Simulation summary

3R-MoSSe; PBE+D3(BJ); cell volume V (hexagonal axes, 9 atoms): 164.4 Å³
PtRhY₂ (Fm3̄m); DFT (r2SCAN); cell volume V (16 atoms): 328.3 Å³
Ba₂SiS₄ (Pnma); r2SCANh; cell volume V (28 atoms): 741.2 Å³
L21 Mn₂TiGe; SevenNet-l3i5 (machine-learned potential); cell volume V: 202.7 Å³; number of formula units Z: 4; volume per atom: 12.67 Å³
K4Sr28Sn11Bi28 (P222); r2SCAN+rVV10; cell volume V: 2756 Å³; number of formula units Z: 1; volume per atom: 38.82 Å³
WC-type VN (P6̄m2); CHGNet 0.3.0 (machine-learned potential); cell volume V: 17.23 Å³; number of atoms in the cell: 2; volume per atom: 8.614 Å³
BiSnCsBr₆ (P3̄1c); DFT (PBEsol); cell volume V (18 atoms): 769.6 Å³
Al₂Zr₆CO (C2/m); DFT (PBEsol); cell volume V: 345.1 Å³; number of atoms in the cell: 20; volume per atom: 17.25 Å³
Zn₄TeSe₃ (Pmm2); HSE06+D3; cell volume V: 187.5 Å³; number of formula units Z: 1; volume per atom: 23.44 Å³
Hf3CN (R-3); DFT (PBE); cell volume V (hexagonal axes, Z = 6): 434.0 Å³
Zn₆STe₅ (C2/m); DFT (PBEsol); cell volume V: 520.9 Å³; number of formula units Z: 2
Ga₂Ba₅Se₈ (Cmce); r2SCAN+rVV10; cell volume V (120 atoms): 3584 Å³
Au₂Si (Cmc2₁); TM; cell volume V (Z = 4): 213.2 Å³; volume per atom: 17.77 Å³
alpha-SnO (P4/nmm); r2SCAN+D3(BJ); cell volume V: 68.86 Å³; number of formula units Z: 2
Co₂YCaGe₂ (P3̄m1); DFT (r2SCAN) (remark: doubtful: it relaxed to a cell whose proportions differ from the given one's by over 8%); cell volume V: 114.2 Å³; number of formula units Z: 1
VCoO₄ (Cmcm); DFT (r2SCAN); cell volume V: 254.0 Å³; number of formula units Z: 4
HgKN₃O₆ (R3); DFT (PBEsol); cell volume V (hexagonal axes): 483.8 Å³; number of formula units Z: 3; volume per atom: 14.66 Å³
BaN₆ (P2₁/m); DFT (r2SCAN); cell volume V (14 atoms): 227.5 Å³; volume per atom: 16.25 Å³
Cd₂Ag₂Ba₃As₄ (P3̄m1); B1WC; cell volume V: 293.3 Å³; number of formula units Z: 1
AlV₄C₃ MAX phase; DFT (PBE); cell volume V (Z = 2): 169.1 Å³
TaVO₄ (I4̄m2); DFT (PBE); cell volume V: 149.7 Å³; number of atoms in the cell: 12; volume per atom: 12.48 Å³
In₂Zn₂MgO₆ (R3m); DFT (r2SCAN); cell volume V (hexagonal axes): 419.8 Å³; number of formula units Z: 3; volume per atom: 12.72 Å³
TaW₃Si₅ (Cm); MACE-MPA-0 (machine-learned potential); cell volume V (18 atoms): 260.7 Å³
ordered Ga₀.₂₅Al₀.₇₅P₀.₇₅Sb₀.₂₅ (Amm2); AM05; cell volume V: 358.3 Å³; number of atoms in the cell: 16; volume per atom: 22.39 Å³
FeCsO₂ (Ima2); DFT (r2SCAN); cell volume V (Z = 4): 294.2 Å³
Zr₃Hf₄N₈ (C2/m); DFT (r2SCAN); cell volume V: 371.7 Å³; number of atoms in the cell: 30
Pt₇DyCa₂P₃ (I4̄m2); DFT (r2SCAN); cell volume V: 454.7 Å³; number of formula units Z: 2; volume per atom: 17.49 Å³
AuNb₆Ta (Pm3̄); MACE-MPA-0 (machine-learned potential); cell volume V: 145.9 Å³; number of atoms in the cell: 8
TaCu₃Te₃Se (R3m); DFT (r2SCAN); cell volume V (hexagonal axes): 614.2 Å³; number of formula units Z: 3
ordered Cd₁.₅Mg₀.₅SnO₃ (P4mm); rVV10; cell volume V (12 atoms): 202.1 Å³
Ga₂PtSr (Cmcm); DFT (r2SCAN); cell volume V (Z = 4): 346.7 Å³
GaPtTm (P6̄2m); DFT (PBE); cell volume V: 173.9 Å³; number of atoms in the cell: 9